DFT results

As3CuPt4Sr2 [No. 115] by r2SCAN → reflectance (450 nm) 46 %, reflectance (550 nm) 47 %, reflectance (633 nm) 48 %, reflectance (650 nm) 47 %
Ta2Ru3Ga [Cmmm] by r2SCAN → reflectance (450 nm) 57 %, reflectance (550 nm) 51 %, reflectance (633 nm) 50 %, reflectance (650 nm) 50 %
Mg2NOSc6 [No. 225] by r2SCAN → reflectance (450 nm) 39 %, reflectance (550 nm) 49 %, reflectance (633 nm) 46 %, reflectance (650 nm) 45 %
Cu6MgZr2 [No. 191] by r2SCAN → reflectance (450 nm) 53 %, reflectance (550 nm) 56 %, reflectance (633 nm) 65 %, reflectance (650 nm) 67 %